First-principles data

crystal & symmetry & system & measured & theory & result \\
\hline
K3Na6SbAs2O12 & I222 & on the lattice of Rb3Na6SbAs2O12 & - & HSE06 hybrid DFT & computed smallest valence-to-conduction band gap at the same k-point 4.716 eV \\
CuAl2AsSe2 & I-4m2 & - & - & r2SCAN meta-GGA & formation energy -0.70 eV atom⁻¹ \\
ScTiGe4 & No. 38 & - & - & r2SCAN meta-GGA & bare plasma frequency ω_pl 3.85 eV; √⟨v_F²⟩ 5.63 ×10⁵ m/s; λ × ρ_0 20.6 ×10⁻¹⁶ Ω m²; ħω_p,min 2.49 eV; largest intraband plasma frequency 4.83 eV; ρ × λ (best axis) 14.3 ×10⁻¹⁶ Ω m² \\
SrPtCu2 & No. 160 & - & - & r2SCAN meta-GGA & N(E_F) including spin-orbit coupling 0.38 per eV per atom \\
In5Ga3Se7S & P3m1 & at 1 GPa & - & HSE06+D3 & a 3.871 Å; c lattice constant 32.85 Å; ρ_calc 5.328 g/cm^3; mean nearest-neighbour distance 2.547 Å; shortest In nearest-neighbour distance 2.599 Å; largest In–ligand distance in the first coordination shell 2.767 Å \\
Ca3Au2Sb & No. 164 & - & - & r2SCAN meta-GGA & real part ε_1 of the complex permittivity for 633 nm light -2.6; ε″(633 nm) 17 \\
Tl2Al2Sb2O7 & No. 164 & - & - & r2SCAN meta-GGA & computed direct band gap 3.49 eV; computed band gap including spin-orbit coupling 3.35 eV \\
rhombohedral Al4C3 & - & - & - & r2SCAN meta-GGA & implicit (volume expansion) part of the temperature derivative of the energy gap at room temperature 0.00 meV/K; lattice expansion contribution to the zero-point renormalization of the band gap 2 meV; thermal expansion contribution to the band gap renormalization at room temperature (including zero-point expansion) 2 meV \\
Sr10Mg5W2Mo3O30 & C2/m & - & - & HSE06 hybrid DFT & computed band gap including spin-orbit coupling 3.57 eV \\
Ho5CuS4 & No. 12 & (31-2) facet & - & r2SCAN meta-GGA & vacuum work function 2.79 eV \\
SnH3Cl & No. 36 & - & - & HSE06+D3 & CBM effective mass 0.50 mₑ \\
Lu2Cu(SO4)2(TeO3)2 & No. 2 & - & - & r2SCAN meta-GGA & square root of the a-axis mean-square displacement of Lu at 298 K 0.083 Å; root mean square displacement (RMSD) of Lu along the crystallographic b axis at 298 K 0.088 Å; rms thermal displacement of Lu atoms parallel to c at 298 K 0.097 Å; square root of the a-axis mean-square displacement of Cu at 298 K 0.075 Å; root mean square displacement (RMSD) of Cu along the crystallographic b axis at 298 K 0.120 Å; rms thermal displacement of Cu atoms parallel to c at 298 K 0.114 Å \\
CaAu2ZnGa2 & No. 164 & - & - & r2SCAN meta-GGA & C11 158 GPa; C12 98.1 GPa; C13 39.6 GPa; C33 89.1 GPa; C44 15.1 GPa; C14 6.0 GPa \\
full-Heusler MnCo2Al & - & -0.75% (001) biaxial strain & unstrained MnCo2Al (L2_1 Heusler, Fm-3m): saturation moment per atom 1.01 μB & PBEsol+SOC & net spin moment 1.00 μB/atom \\
AgCuAl2S2Te2 & C2 & - & - & HSE06 hybrid DFT & computed smallest valence-to-conduction band gap at the same k-point 1.941 eV \\
Bi3PS3Te3 & No. 6 & - & - & r2SCAN+rVV10 & formation energy -0.18 eV atom⁻¹ \\
AuBi2Sb2 & No. 12 & - & - & r2SCAN+rVV10 & formation energy 0.03 eV atom⁻¹ \\
TlPu2I6 & No. 162 & - & - & r2SCAN+rVV10 & net spin moment 1.22 μB/atom \\
Gd3ScO6 & R-3 & - & - & HSE06 hybrid DFT & computed band gap E_g 5.87 eV \\
RuGa3 & No. 136 & (100) facet, outermost layer RuGa2, subsurface RuGa2, from the bulk band edges & - & r2SCAN meta-GGA & surface ionization energy 4.58 eV \\
MnNb17O18 & Pmmm & - & - & r2SCAN meta-GGA & highest magnetic moment on any atom 3.57 μB; magnetization 0.00 T; magnitude of the spin polarization at the Fermi level 0.00 %; FM stabilisation energy against the most favourable competing order -28 meV per magnetic atom \\
CoNiPd2 & No. 123 & - & - & r2SCAN with spin–orbit coupling & Co orbital moment for magnetization along the c axis 0.109 μB; Ni orbital moment for magnetization along the c axis 0.075 μB; Co orbital magnetic moment (spin quantization axis along a) 0.085 μB; Ni orbital magnetic moment (spin quantization axis along a) 0.079 μB \\
VMoO5 & No. 8 & - & - & r2SCAN+U and HSE06 & C46 5.1 GPa \\
TiN(001) bonded to TiO2(110) (rutile type) & - & - & - & r2SCAN+rVV10 & vertical distance across the interface 2.06 Å \\